According to r2SCAN+rVV10, Ca₂LaN₂ in P3̄m1 has a ρ of 3.74 g cm⁻³, a signed distance to the hull of all other phases (positive above) of 22 meV atom⁻¹, an atomisation energy per atom of 4.82 eV per atom and a total density of states (TDOS) at EF of 0.17 per eV per atom. At the r2SCAN level, Mg₂InPaO₆ in R3 shows a r²SCAN bandgap excluding SOC of 3.57 eV. According to r2SCAN, TaV₂Ga in P4/mmm has an electric field gradient (EFG) Vzz at tantalum nuclei of 14.1 ×10²¹ V/m², an EFG asymmetry parameter η at the Ta site of 0.00, a magnitude of e²qQ/h at the Ta site of 1079 MHz, a highest Ta NQR frequency of 231 MHz, an electric field gradient (EFG) Vzz at vanadium nuclei of -2.98 ×10²¹ V/m² and an EFG asymmetry parameter η at the V site of 0.00. At the r2SCAN level, Rb₃CuF₇ in P4/mbm shows a ρλ product along the least favorable axis of 526 ×10⁻¹⁶ Ω m². At the r2SCAN level, La₂GaAlO₆ in C2/m (at 300 K) shows a κph ∥ a of 4.6 W/m·K, a b-axis lattice thermal conductivity of 5.5 W/m·K and a lattice thermal conductivity along the c axis of 5.8 W/m·K. At the r2SCAN+rVV10 level, Na₂MnTe₂ in Ibam (at 300 K) shows a lattice thermal conductivity of 1.3 W/m·K, a phonon thermal conductivity of the isotopically pure crystal of 1.3 W/m·K, a lattice thermal conductivity at a grain size of 100 nm of 0.93 W/m·K, a thermal diffusivity α (lattice only) of 0.94 mm²/s, a ρc_v of 1.40 MJ/(m³ K) and a heat-capacity-weighted anharmonic phonon linewidth as a percentage of frequency of 3.7. At the PBEsol level, LaCo₁₂ in I4/mmm shows an enthalpy of formation of 0.02 eV per atom. At the r2SCAN level, theta-copper dialuminide (at 600 K) (remark: metallic, and in good metals electrons carry most of the heat; by r2SCAN, their part is 130 W/(m K) at 300 K; the lattice part leaves out scattering by electrons, so may be too high) shows a lattice thermal conductivity of 2.8 W/m·K, a phonon thermal conductivity of the isotopically pure crystal of 2.8 W/m·K, a lattice thermal conductivity at a grain size of 100 nm of 2.2 W/m·K, a thermal diffusivity α (lattice only) of 0.99 mm²/s, a ρc_v of 2.81 MJ/(m³ K) and a heat-capacity-weighted anharmonic phonon linewidth as a percentage of frequency of 5.0. According to HSE06 with spin–orbit coupling, holes in lanthanum orthoantimonate (LaSbO₄) in P2₁/c has a Seebeck coefficient (1e+18 cm⁻³ doping, 300 K) of 620 uV/K, a Seebeck coefficient (1e+19 cm⁻³ doping, 300 K) of 424 uV/K, a Seebeck coefficient (1e+20 cm⁻³ doping, 300 K) of 246 uV/K and a Seebeck coefficient (1e+21 cm⁻³ doping, 300 K) of 129 uV/K. According to r2SCAN, L21 Mn₂VSi has a 3d-projected local density of states at the Fermi level per eV per manganese atom of 0.80, a 3d-projected local density of states at the Fermi level per eV per vanadium atom of 0.034 and a 3p-projected local density of states at the Fermi level per eV per silicon atom of 0.019. According to r2SCAN, LaRhPdP₂ in P4/nmm has an average Bader volume of La of 19.9 Å^3, an average Bader volume of Rh of 16.6 Å^3, an average Bader volume of Pd of 17.5 Å^3 and an average Bader volume of P of 16.7 Å^3. At the r2SCAN level, Ti₄VNi₃ in P4/mmm shows a volume of 13.9 Å3/atom. According to r2SCAN, LaCoSn₂ in Pnma has an average La Bader charge of 1.49 e, an average Co Bader charge of -0.40 e and an average Sn Bader charge of -0.55 e. At the r2SCAN+rVV10 level, TlAlSnTe₃ in Cmcm shows an average Bader volume of Tl of 32.4 Å^3, an average Bader volume of Al of 8.8 Å^3, an average Bader volume of Sn of 24.6 Å^3 and an average Bader volume of Te of 43.7 Å^3. At the r2SCAN level, GdPt₂In in P6₃/mmc shows an average Gd Bader charge of 1.69 e, an average Pt Bader charge of -1.16 e and an average In Bader charge of 0.63 e. At the r2SCAN level, monoclinic Co₄Al₁₃ in C2/m shows a minimum Co–Al interatomic distance of 2.26 Å. According to r2SCAN with HSE06 band edges, chlorine at the oxygen position (Cl(O)) in SrSc₂(SeO₃)₄ in P1̄ (site 2i at 0.15 0.65 0.9) has a (1+/0) CTL above the VBM of 2.82 eV, a (1+/0) CTL below the CBM of 2.81 eV, a (0/1-) CTL above the VBM of 3.17 eV and a (0/1-) CTL below the CBM of 2.46 eV. According to r2SCAN, InYSe₂ in Cmme has a ρ of 5.851 g cm⁻³, an average nearest-neighbor distance of 3.048 Å, a length of lattice vector a of 7.258 Å, a lattice parameter b of 15.51 Å, a length of lattice vector c of 3.649 Å and a mean bond length between the Se site and its 7 nearest neighbours of 3.076 Å. According to MS0, C₂As₂F₁₂N₂Te₄ in P2₁/c (at 1 GPa) has a calculated energy band gap of 1.68 eV. According to HSE06, K₂NaGaBr₄ in P2/m has a calculated energy band gap of 4.07 eV. At the r2SCAN+rVV10 with HSE06 band edges level, promethium at the silver position (Pm(Ag)) in AgZnInTe₃ in Cm (remark: further charges may be stable; 4f levels left out) shows a (2+/0) CTL above the VBM of 0.77 eV and a (2+/0) CTL below the CBM of 0.25 eV. At the HSE06 with spin–orbit coupling level, n-type conduction in MgZr₂O₅ in Cmcm shows a highest power factor normalised by the relaxation time at 300 K of 7.4 ×10¹⁰ W/(m K² s), a highest power factor normalised by the relaxation time at 600 K of 18 ×10¹⁰ W/(m K² s) and a highest power factor normalised by the relaxation time at 900 K of 26 ×10¹⁰ W/(m K² s). According to r2SCAN+rVV10, TlHf₃S₆ in P3̄m1 has a bulk modulus K of 42 GPa. According to r2SCAN shifted to the HSE06 gap, YAuO3 in P21/m has a photon energy at which the direct absorption coefficient reaches 1 μm⁻¹ of 3.06 eV, a calculated onset energy in excess of the band gap Eg of 0.40 eV, a photon energy at which the direct absorption coefficient reaches 10 μm⁻¹ of 3.69 eV, an α_direct at λ = 589 nm of 0.00 per μm and a photovoltaic efficiency limit of a 0.5 μm film from direct optical transitions of 4.0 %. According to r2SCAN, Ta₂NbFe₈Al in P3m1 has a plasma energy of 2.27 eV, a Fermi-surface rms average of vF of 1.94 ×10⁵ m/s, a λ × ρ0 of 20.7 ×10⁻¹⁶ Ω m², a plasma frequency along the direction where it is lowest of 2.16 eV, a maximum plasma frequency of 2.33 eV and a ρλ along the most favorable axis of 20.3 ×10⁻¹⁶ Ω m². At the r2SCAN level, Ta₆MnSn₂ in P6̄2m shows a μ_0M_s of 0.056 T and an electron spin polarisation at εF of 5 %. At the r2SCAN with spin–orbit coupling level, YScFe₄B₄ in P4/mmm shows a magnetic anisotropy energy density of 1.57 MJ/m³ and a magneto-crystalline anisotropy energy E_MCA of 0.27 meV per magnetic atom. According to r2SCAN+U, hetaerolite (zinc manganite) (at 600 K) has a κph ∥ a of 10 W/m·K, a b-axis lattice thermal conductivity of 10 W/m·K and a lattice thermal conductivity along the c axis of 6.2 W/m·K. At the r2SCAN level, Pd₄NiCuSn₂ in Pmmm (+4.5% shear strain between [010] and [001]) shows a lowest Γ-point phonon frequency excluding acoustic modes (imaginary reported as negative) of 81.37 cm-1. According to r2SCAN+U+rVV10, CuC₂O₄·3H₂O in Pcca has an onset of opposite-spin states below the top of the valence band of 0.31 eV and an E_CBM(opposite spin) − E_CBM of 1.50 eV. According to r2SCAN+rVV10, the Cd(0001)/ReB₂(101̄0) interface has an ideal work of separation (W_sep) of 2.46 J m⁻², a contact angle of 0 deg and an interfacial separation of 2.22 Å. According to PET-OMAD-S+D3(BJ) (machine-learned potential), AgCuBi₂Se₄ in I4̄ (at 4 GPa) has a lowest Γ-point phonon frequency excluding acoustic modes (imaginary reported as negative) of -46.86 cm-1.